Computed values

P4/mmm MnAl(001) on P4mm BaTiO3(100)
functional: r2SCAN+rVV10
shortest distance across: 1.86 Å
interface dipole: 0.0231 eV

HfS₂ monolayer in contact with Zn (0001)
functional: r2SCAN+rVV10
unrelaxed work of separation: 0.438 J/m²
spacing: 3.019 Å
work function of the contact: 4.432 eV
change of vacuum level on adding the sheet: 0.675 eV

P63/mmc Mg(0001) on P-4m2 InGaSb2(100) [zincblende (110)]
functional: r2SCAN+rVV10 with HSE06 band edges
remark: this method failed a lab check: a barrier's change between two metals on one substrate
electron barrier: -0.106 eV
hole barrier: 0.218 eV

TaSn₂S₄Se₂ (C2/m), neutral S vacancy defect (next to 1 Sn and 2 Ta), 27-atom cell, chemical potentials of the pure elements
functional: HSE06+D3(BJ)
remark: doubtful: it includes the strain energy of another functional's geometry
formation energy: 2.23 eV

CuAg₂Au₈ (C2/m)
functional: DFT-r2SCAN
permittivity at 633 nm (ε1): -11
permittivity at 633 nm (ε2): 3.3

InGaSeS₂ (Cmc2₁), (0 1 0) facet
functional: the study of adsorption in HSE06+D4 (starting from r2SCAN's structures)
adsorption energy of CO by HSE06+D4: -0.05 eV

Sr₅Ti₂N₆ (C2/c), Nb atom occupying a Ti lattice site
functional: r2SCAN with HSE06 band edges
remark: further charges may be stable
emission width at 300 K (hole capture at charge 0): 0.46 eV

ErPt₃Ga₂ (P6₃/mmc)
functional: DFT-r2SCAN
volume: 16.9 Å³ per atom

A15 Nb₃Sn
functional: PBEsol+DMFT
largest lasting moment of a d shell in the paramagnet: 0.182 μB
largest instantaneous moment of a d shell: 1.746 μB
mass enhancement of the quasiparticles: 1.137

Zr2VPtN (P4/mmm)
functional: DFT-r2SCAN
shear modulus: 103 GPa
Young's modulus: 263 GPa
Poisson ratio: 0.27
density: 9.41 g/cm³
hydrostatic bulk modulus: 192 GPa
universal anisotropy index: 0.39

h-BN, B antisite on the N site
functional: DFT-HSE06
remark: B_N(+1) may not be converged; shallow levels aren't counted
highest stable charge: 1 e

PbAcO (P4/nmm)
functional: r2SCAN+rVV10
states at Fermi level with spin-orbit coupling: 0.26 per eV per atom

TlBaF₅ (P2₁2₁2₁)
functional: G0W0 with the Bethe-Salpeter equation (from r2SCAN)
calculated optical gap by G0W0 and the Bethe-Salpeter equation: 4.82 eV
energy of the lowest direct exciton by G0W0 and the Bethe-Salpeter equation: 4.82 eV
calculated binding energy of the exciton that the optical gap counts: 0.77 eV

Hf₃SnN (Cmcm)
functional: r2SCAN, intrinsic part, bands filled at 300 K
spin Hall conductivity in r2SCAN with the spin along its own flow: 197 ħ/e S/cm
spin Hall conductivity in r2SCAN: -790 ħ/e S/cm

Mg₃Au₁₂Ga (P4/mmm)
functional: DFT-r2SCAN
states at the Fermi level: 0.30 per eV per atom

MnFe₁₄Ge (Cmmm)
functional: DFT-r2SCAN
shear modulus: 64 GPa

C₁₂H₂₂BN (P2₁)
functional: r2SCAN+rVV10
quadrupole coupling size (N): 2.46 MHz
highest NQR line (N): 1.88 MHz

La₈P₃NTe₄ (R3̄m)
functional: optB88-vdW
density of states within about 0.4 eV of the Fermi level: 0.415 states/eV per atom

C₂₄H₂₆Co (P1̄)
functional: r2SCAN+rVV10
elastic constant (C45): 1.5 GPa
elastic constant (C46): 0.3 GPa
elastic constant (C56): 0.9 GPa

10H-ZnS (P6₃mc), (213̄0) facet, top layer ZnS (out of Zn₃S₃), then half a layer of Zn₄S₄, Zn₂S₂ (out of Zn₃S₃) and Zn₃S₃
functional: DFT-r2SCAN
surface energy: 0.67 J/m²

A15 Mo₃Si
functional: DFT-r2SCAN
reflectance (450 nm): 61 %
reflectance (550 nm): 58 %
reflectance (633 nm): 59 %
reflectance (650 nm): 59 %

Ba2ZnGa7 (P-4m2)
functional: DFT-r2SCAN
electrons per atom (filled shells, Ba 5p): 5.9
band centre from the Fermi level (filled shells, Ba 5p): -13.50 eV
electrons per atom (filled shells, Zn 3d): 10
band centre from the Fermi level (filled shells, Zn 3d): -7.35 eV
electrons per atom (filled shells, Ga 4s): 1.2
band centre from the Fermi level (filled shells, Ga 4s): -6.30 eV

Zn₂GeSiAs₄ (I4̄)
functional: DFT-r2SCAN
formation energy: -0.25 eV per atom

Ba₃MgPu₂O₉ (P3̄m1)
functional: r2SCAN+U
formation energy: -3.16 eV per atom

cubic Laves phase NbCo₂, (001)-plane biaxial strain: +2%
functional: DFT-r2SCAN
lowest optical phonon at the zone centre (negative if imaginary): -79.81 cm⁻¹

Ta₂Se (P4/nmm), -0.8% [110] uniaxial strain
functional: rVV10
lowest optical phonon at the zone centre (negative if imaginary): 42.08 cm⁻¹

Ga₃AlPAs₃ (Amm2)
functional: DFT-r2SCAN
lowest optical phonon at the zone centre (negative if imaginary): 65.60 cm⁻¹
mean lattice thermal conductivity at 300 K: 39.08 W/(m K)
mean lattice thermal conductivity at 300 K with a single isotope of each element: 39.95 W/(m K)

HfPtCuGa (F-43m)
functional: DFT-r2SCAN
absorption of a small sphere in water (400 to 700 nm): 14 μm²/μm³
absorption of a small sphere in water (700 to 1350 nm): 2.2 μm²/μm³

Ho₆NiSe₅ (C2/m), (1 1 1̄) facet, non-spin-polarized
functional: DFT-r2SCAN
surface energy: 0.83 J/m²

ordered Sn₀.₅Ge₀.₅Te (R3m), electrons
functional: HSE06 + SOC
Seebeck coefficient at 600 K (doping 1e+18 per cm³): -91 μV/K
Seebeck coefficient at 600 K (doping 1e+19 per cm³): -139 μV/K
Seebeck coefficient at 600 K (doping 1e+20 per cm³): -194 μV/K
Seebeck coefficient at 600 K (doping 1e+21 per cm³): -75 μV/K

CdHg₂Zn₂Se₅ (I4̄m2), (001)-plane biaxial strain: +1%
functional: CAM-B3LYP
calculated smallest direct gap: 3.216 eV
energy relative to the unstrained cell: 1.057 meV/atom
mean in-plane stress, positive in tension: 0.620 GPa

SrGeTeO₆ (P3̄1c)
functional: DFT-HSE06
calculated band gap: 5.14 eV